| compound | symmetry | case | method | result |
|---|---|---|---|---|
| TbCu₃FeTi₃O₁₂ | R-3 | - | r2SCAN+U | E_form -2.45 eV atom⁻¹ |
| ZrZnInAl | Pmmm | - | PBEsol | vt (polycrystal) 3.148 km/s; ΘD (elastic) 396.4 K |
| Ba3P2Se8 | P21/c | Br on Se's site, site 4e at 0.12 0.55 0.15 | r2SCAN+rVV10 with HSE06 band edges | no. of unpaired electrons for defect charge +1 0.00; no. of unpaired electrons for defect charge 0 1; no. of unpaired electrons for defect charge -1 0.00 |
| Ga₅N₄Sb | Cm | - | HSE06 | E_form -0.15 eV atom⁻¹ |